Simulation summary

Q: What does LDA give for trigonal Co₂AlSi₂ (P-3m1)?
A: The unit cell volume (5 atoms) is 59.09 Å³.